r2SCAN run on Mg2Pd6P (space group Immm, #71) finished: volume-specific absorption cross-section σ_abs/V of a small sphere in H₂O (400–700 nm) = 23 μm²/μm³, volume-specific absorption cross-section σ_abs/V of a small sphere in H₂O (700–1350 nm) = 5.1 μm²/μm³
r2SCAN run on HfTiNi2Cu2Al2 (space group P-4m2, #115) finished: volume-specific absorption cross-section σ_abs/V of a small sphere in H₂O (400–700 nm) = 14 μm²/μm³, volume-specific absorption cross-section σ_abs/V of a small sphere in H₂O (700–1350 nm) = 6.1 μm²/μm³
r2SCAN run on Sc2PtAu (space group Amm2, #38) finished: volume-specific absorption cross-section σ_abs/V of a small sphere in H₂O (400–700 nm) = 21 μm²/μm³, volume-specific absorption cross-section σ_abs/V of a small sphere in H₂O (700–1350 nm) = 6.5 μm²/μm³
r2SCAN run on Ba2ZnPtO6 (space group Fm-3m, #225) finished: volume-specific absorption cross-section σ_abs/V of a small sphere in H₂O (400–700 nm) = 8.5 μm²/μm³, volume-specific absorption cross-section σ_abs/V of a small sphere in H₂O (700–1350 nm) = 8.5 μm²/μm³
r2SCAN run on Lu2HfIr3 (space group P4/mmm, #123) finished: volume-specific absorption cross-section σ_abs/V of a small sphere in H₂O (400–700 nm) = 20 μm²/μm³, volume-specific absorption cross-section σ_abs/V of a small sphere in H₂O (700–1350 nm) = 5.0 μm²/μm³
r2SCAN run on Ca5Ni2As (space group I4/mcm) finished: volume-specific absorption cross-section σ_abs/V of a small sphere in H₂O (400–700 nm) = 21 μm²/μm³, volume-specific absorption cross-section σ_abs/V of a small sphere in H₂O (700–1350 nm) = 9.7 μm²/μm³
r2SCAN run on Zr4AgZn5 (space group P4/mmm, #123) finished: volume-specific absorption cross-section σ_abs/V of a small sphere in H₂O (400–700 nm) = 14 μm²/μm³, volume-specific absorption cross-section σ_abs/V of a small sphere in H₂O (700–1350 nm) = 4.5 μm²/μm³
r2SCAN run on Pd3Pt2Ag (space group P4/mmm, #123) finished: volume-specific absorption cross-section σ_abs/V of a small sphere in H₂O (400–700 nm) = 15 μm²/μm³, volume-specific absorption cross-section σ_abs/V of a small sphere in H₂O (700–1350 nm) = 2.8 μm²/μm³
r2SCAN run on BaMg2Ag (space group Cmcm, #63) finished: volume-specific absorption cross-section σ_abs/V of a small sphere in H₂O (400–700 nm) = 21 μm²/μm³, volume-specific absorption cross-section σ_abs/V of a small sphere in H₂O (700–1350 nm) = 6.8 μm²/μm³
r2SCAN run on Sr3Mg2In9 (space group Immm, #71) finished: volume-specific absorption cross-section σ_abs/V of a small sphere in H₂O (400–700 nm) = 11 μm²/μm³, volume-specific absorption cross-section σ_abs/V of a small sphere in H₂O (700–1350 nm) = 4.6 μm²/μm³
r2SCAN run on LaSc3Cu8 (space group P3m1, #156) finished: volume-specific absorption cross-section σ_abs/V of a small sphere in H₂O (400–700 nm) = 20 μm²/μm³, volume-specific absorption cross-section σ_abs/V of a small sphere in H₂O (700–1350 nm) = 4.9 μm²/μm³
r2SCAN run on CaMgPdGe2 (space group I-4m2, #119) finished: volume-specific absorption cross-section σ_abs/V of a small sphere in H₂O (400–700 nm) = 16 μm²/μm³, volume-specific absorption cross-section σ_abs/V of a small sphere in H₂O (700–1350 nm) = 10 μm²/μm³